{"compound": "ZrGeTe", "space_group": "P4/nmm", "method": "rev-vdW-DF2", "ΔE_f [eV per atom]": -0.83}
{"compound": "strontium palladium bromide SrPdBr₆", "space_group": "R-3", "method": "DFT-HSE06", "ΔE_f [eV per atom]": -1.02}
{"compound": "manganese arsenide Mn₇As₃", "space_group": "Cmcm", "method": "r²SCAN+rVV10", "ΔE_f [eV per atom]": -0.34}
{"compound": "Pd2RhAl", "space_group": "P4/mmm", "method": "r²SCAN-L", "ΔE_f [eV per atom]": -0.47}